DFT results

GaN with an a-Ca₀.₆Sc₀.₄O₁.₂ overlayer by r2SCAN with hybrid band edges (remark: a learned potential made the glass; this method failed a lab check: barrier for electrons) => electron injection barrier 1.36 eV
Sb(0001) on MgO(001) (rock salt structure) by r2SCAN+rVV10 with HSE06 band edges => n-type barrier height 4.48 eV
VSi2 on GaP(001) by r2SCAN with HSE06 band edges (remark: this method failed a lab check: a barrier's change between two contacts on one III–V crystal; this method failed a lab check: a barrier's change between two nitrides or other such compounds on Si or Ge) => n-type barrier height 1.28 eV, p-type barrier height 0.95 eV
WIr₃/Ge(001) interface by r2SCAN with HSE06 band edges (remark: this method failed its lab check) => n-type barrier height 0.66 eV, p-type barrier height -0.01 eV
PdGe(001)/Ge(111) contact with Ga dopant atoms on interfacial Ge sites, at a coverage of 1.2 × 10¹⁴ atoms cm⁻² by HSE06 hybrid DFT (remark: an idealized interface; the same calculation in r2SCAN failed its lab check) => electron barrier height 0.44 eV, Schottky barrier height to p-type material, φBp 0.31 eV
CuPd(110) on Al2O3(01−12) (corundum structure) by r2SCAN+rVV10 with HSE06 band edges => n-type barrier height 4.45 eV
monolayer GeS on Mo(110) by r2SCAN+rVV10 with HSE06 band edges (remark: the sheet didn't stay whole; this method failed a lab check: a barrier's change between two contacts, against spectra) => n-type barrier height 1.034 eV, p-type barrier height 1.366 eV
TiGe2 on CdS(10-10) by r2SCAN with HSE06 band edges (remark: this method failed a lab check: a barrier's change between two contacts on one III–V crystal; this method failed a lab check: a barrier's change between two nitrides or other such compounds on Si or Ge) => n-type barrier height 0.225 eV, p-type barrier height 1.94 eV
ScPd₂Ga/CdS(0001) interface by r2SCAN with HSE06 band edges (remark: this method failed its lab check) => n-type barrier height 0.22 eV, p-type barrier height 1.94 eV
MgAgAs-type HoAuSn(100) contacted by tetragonal Ti₅Si₄(001) by r2SCAN+rVV10 with HSE06 band edges (remark: this method failed a lab check: a barrier's change between two metals on one substrate; 4f levels left out) => n-type barrier height 0.25 eV, p-type barrier height -0.21 eV
Re(101̄0)/1L-MoSi₂N₄ by r2SCAN+rVV10 with HSE06 band edges (remark: this method failed a lab check: a barrier's change between two contacts, against spectra) => n-type barrier height 0.267 eV, p-type barrier height 2.11 eV
TiN(001) on top of Ga₂O₃(100) (β-gallia type) by r2SCAN+rVV10 with HSE06 band edges => n-type barrier height -0.01 eV; vs expt.: TiN on Ga2O3 (β): Schottky barrier for electrons 0.98 eV (3e+17 carriers per cm³, n-type, TiN by ALD at 350 C, ideality factor 1.09, I-V)
ScSe/H-terminated diamond(111) interface by r2SCAN with HSE06 band edges (remark: this method failed its lab check) => n-type barrier height 4.80 eV, p-type barrier height 0.50 eV
ZrGa2 on GaN(000-1) by r2SCAN with HSE06 band edges (remark: this method failed its lab check) => n-type barrier height 0.27 eV, p-type barrier height 2.89 eV
Pnnm CuSe2(010) on R3m RbIO3(11-20) by r2SCAN+rVV10 with HSE06 band edges (remark: this method failed a lab check: a barrier's change between two metals on one substrate) => n-type barrier height 1.70 eV, p-type barrier height 1.89 eV
LaB6 on CdTe(001) by r2SCAN with HSE06 band edges (remark: this method failed its lab check) => n-type barrier height 0.51 eV, p-type barrier height 0.73 eV